Compound  Space group  Functional  Result
WMo2  P4/nmm, no. 129  DFT (r2SCAN)  cell volume (Z = 2) 94.35 Å³
Zn4S3Te  I-42m  r2SCAN+D4  cell volume 341.5 Å³; number of formula units Z 2
CsRbIBr  Imm2, no. 44  vdW-DF-cx  cell volume 757.5 Å³; number of formula units Z 4; volume per atom 47.34 Å³
Nb2Cd3SbP3  R3m, no. 160  DFT (r2SCAN)  cell volume (hexagonal axes) 635.3 Å³; number of atoms in the cell 27; volume per atom 23.53 Å³
C7H5BrN2S  P-1  r2SCAN+rVV10  cell volume 395.2 Å³; number of formula units Z 2
AgCuCdSnSe3S  P1, no. 1  DFT (r2SCAN)  cell volume (Z = 1) 202.4 Å³; volume per atom 25.30 Å³
Fr2Na3LiP2  Pm  DFT-PBEsol  cell volume 240.6 Å³; number of atoms in the cell 8
TaW2  Cmcm, no. 63  DFT-PBE  cell volume 200.6 Å³; number of atoms in the cell 12
Gd2Ru2Al  C2/c, no. 15  DFT (r2SCAN)  cell volume 410.0 Å³; number of atoms in the cell 20
Zr2TiCo3Cu6  Cmmm, no. 65  DFT-PBEsol  cell volume 611.6 Å³; number of formula units Z 4
YHf2Ga9  P4/mmm, no. 123  DFT (r2SCAN)  cell volume 210.2 Å³; number of atoms in the cell 12
CaAg  Cmcm, no. 63  optB88-vdW  cell volume 211.2 Å³; number of atoms in the cell 8; volume per atom 26.40 Å³